According to r2SCAN meta-GGA, hexagonal LaMgAg [P-62m, #189] has an energy above hull (E_hull) of 0.0 meV per atom, an E_coh per atom of 3.11 eV atom⁻¹, an electronic density of states at the Fermi level N(E_F) of 1.04 per eV per atom, an unrenormalised electronic heat capacity coefficient of 7.38 mJ/(mol K²) and a mass density of 5.70 g/cc.
According to r2SCAN+rVV10, NiBi2 [C2/m] has a phonon entropy at 50 K of 28.8 J/(mol K), a phonon entropy at 100 K of 65.4 J/(mol K), a phonon entropy at 200 K of 112.2 J/(mol K), a phonon entropy at 298 K of 141.0 J/(mol K), a phonon entropy at 600 K of 192.6 J/(mol K) and a phonon entropy at 1000 K of 230.7 J/(mol K).
According to r2SCAN+rVV10, CaAg2Te2 [P-3m1] has a heat capacity C_v at 50 K of 70.0 J/(mol K), a heat capacity C_v at 100 K of 104.0 J/(mol K), a heat capacity C_v at 200 K of 118.5 J/(mol K), a heat capacity C_v at 298 K of 122.0 J/(mol K), a heat capacity C_v at 600 K of 124.0 J/(mol K) and a heat capacity C_v at 1000 K of 124.5 J/(mol K).
According to r2SCAN meta-GGA, tetragonal MnPd9Zn2 [P4/mmm, #123] has an energy above hull (E_hull) of 36 meV per atom, an E_coh per atom of 3.92 eV atom⁻¹, an electronic density of states at the Fermi level N(E_F) of 0.95 per eV per atom, an unrenormalised electronic heat capacity coefficient of 26.9 mJ/(mol K²) and a mass density of 10.82 g/cc.
According to r2SCAN meta-GGA, hexagonal Ti4GeSiN2 [P-6m2, #187] has an energy above hull (E_hull) of 44 meV per atom, an E_coh per atom of 5.91 eV atom⁻¹, an electronic density of states at the Fermi level N(E_F) of 0.41 per eV per atom, an unrenormalised electronic heat capacity coefficient of 7.76 mJ/(mol K²) and a mass density of 5.32 g/cc.
According to r2SCAN meta-GGA, tetragonal RuInSn [P4/nmm, #129] has an energy above hull (E_hull) of 36 meV per atom, an E_coh per atom of 4.14 eV atom⁻¹, an electronic density of states at the Fermi level N(E_F) of 0.29 per eV per atom, an unrenormalised electronic heat capacity coefficient of 2.04 mJ/(mol K²), a mass density of 9.07 g/cc and a DFT+SOC formation energy of -0.156 eV atom⁻¹.
At the PET-OMat, harmonic, on a structure that the potential relaxed and DFT didn't level, trigonal Mg2ZrAu [P3, #143] shows an ω_upper/ω_lower of the lowest phonon gap (MLIP, 1 if none) of 1, a zero-point vibrational energy (ZPVE) from a machine-learning interatomic potential of 27.9 meV per atom and a MLIP vibrational entropy S_vib at 298 K of 150.0 J/(mol K).
At the PBEsol+DMFT level, hexagonal Hf3Pt2NiAl3 [P-62m, #189] shows an electronic specific heat coefficient of 4.905 mJ/(mol K²).
According to PBEsol+DMFT, cubic MgNi3B [Pm-3m, #221] has an electronic specific heat coefficient of 13.000 mJ/(mol K²).
According to r2SCAN meta-GGA, tetragonal BaZnGe3 [I4mm, #107] has an energy above hull (E_hull) of 66 meV per atom, an E_coh per atom of 3.38 eV atom⁻¹, an electronic density of states at the Fermi level N(E_F) of 0.31 per eV per atom, an unrenormalised electronic heat capacity coefficient of 3.60 mJ/(mol K²) and a mass density of 6.19 g/cc.
At the r2SCAN meta-GGA level, orthorhombic YNbN2 [Pnma, #62] shows an energy above hull (E_hull) of 40 meV per atom, an E_coh per atom of 6.64 eV atom⁻¹, an electronic density of states at the Fermi level N(E_F) of 0.21 per eV per atom, an unrenormalised electronic heat capacity coefficient of 2.00 mJ/(mol K²) and a mass density of 6.92 g/cc.
According to r2SCAN meta-GGA, cubic Hf3ZrCN3 [Pm-3m, #221] has an energy above hull (E_hull) of 25 meV per atom, an E_coh per atom of 7.59 eV atom⁻¹, an electronic density of states at the Fermi level N(E_F) of 0.27 per eV per atom, an unrenormalised electronic heat capacity coefficient of 5.04 mJ/(mol K²), a mass density of 11.85 g/cc and a DFT+SOC formation energy of -1.741 eV atom⁻¹.
At the PBEsol+DMFT level, orthorhombic WCoPt [Imm2, #44] shows an electronic specific heat coefficient of 7.398 mJ/(mol K²).
According to r2SCAN meta-GGA, rhombohedral Mg3Cu8In [R3m, #160] has an energy above hull (E_hull) of 1 meV per atom, an E_coh per atom of 3.35 eV atom⁻¹, an electronic density of states at the Fermi level N(E_F) of 0.40 per eV per atom, an unrenormalised electronic heat capacity coefficient of 11.3 mJ/(mol K²) and a mass density of 6.82 g/cc.
According to r2SCAN meta-GGA, tetragonal LaAg2Sn2 [P4/nmm, #129] has an energy above hull (E_hull) of 26 meV per atom, an E_coh per atom of 3.69 eV atom⁻¹, an electronic density of states at the Fermi level N(E_F) of 0.44 per eV per atom, an unrenormalised electronic heat capacity coefficient of 5.20 mJ/(mol K²), a mass density of 7.98 g/cc and a DFT+SOC formation energy of -0.450 eV atom⁻¹.
According to r2SCAN meta-GGA, glassy Al15Co28Fe45Zr12 (remark: a learned potential made the glass) has a phonon entropy at 300 K of 3.55 k_B per atom and a zero-point vibrational energy of 37.4 meV per atom.
At the r2SCAN meta-GGA level, monoclinic Sr3UO6 (tristrontium uranate) [P21/c, #14] shows a heat capacity C_v at 50 K of 50 J/(mol K), a heat capacity C_v at 100 K of 111 J/(mol K), a heat capacity C_v at 200 K of 181 J/(mol K), a heat capacity C_v at 298 K of 211 J/(mol K), a heat capacity C_v at 600 K of 238 J/(mol K) and a heat capacity C_v at 1000 K of 245 J/(mol K).
According to r2SCAN meta-GGA, orthorhombic BaRh2Ga3 [Cmcm, #63] has an energy above hull (E_hull) of 0.0 meV per atom, an E_coh per atom of 4.29 eV atom⁻¹, an electronic density of states at the Fermi level N(E_F) of 0.39 per eV per atom, an unrenormalised electronic heat capacity coefficient of 5.58 mJ/(mol K²) and a mass density of 7.86 g/cc.
According to PBEsol+DMFT, Co4Ni4AsP3 [I4mm] has an electronic specific heat coefficient of 9.59 mJ/(mol K²).
At the r2SCAN meta-GGA level, Y2ZrAs3 [I4/mmm] shows an energy above hull (E_hull) of 42 meV per atom, an E_coh per atom of 5.37 eV atom⁻¹, an electronic density of states at the Fermi level N(E_F) of 0.28 per eV per atom, an unrenormalised electronic heat capacity coefficient of 3.90 mJ/(mol K²) and a mass density of 5.94 g/cc.
According to PBEsol+DMFT, hexagonal VFeSb [P63/mmc, #194] has an electronic specific heat coefficient of 16.992 mJ/(mol K²).
At the r2SCAN meta-GGA level, tetragonal Sr2Ag3AlGe4 [P-4m2, #115] shows an energy above hull (E_hull) of 57 meV per atom, an E_coh per atom of 3.47 eV atom⁻¹, an electronic density of states at the Fermi level N(E_F) of 0.26 per eV per atom, an unrenormalised electronic heat capacity coefficient of 6.1 mJ/(mol K²) and a mass density of 6.32 g/cc.
According to r2SCAN+rVV10, monoclinic AgVP2S6 [P2/c, #13] has a heat capacity C_v at 50 K of 58 J/(mol K), a heat capacity C_v at 100 K of 119 J/(mol K), a heat capacity C_v at 200 K of 185 J/(mol K), a heat capacity C_v at 298 K of 213 J/(mol K), a heat capacity C_v at 600 K of 239 J/(mol K) and a heat capacity C_v at 1000 K of 245 J/(mol K).
At the PBEsol+DMFT at 600 K with a fixed double counting level, hexagonal Ti3V2Si3 [P63/mcm, #193] shows a relative DMFT spectral weight of the magnetic ions at the poorer gap edge (taken as 0 for no gap or a gap set by a wide band) of 0.00 % and an electronic heat capacity coefficient by DMFT of 18.64 mJ/(mol K²).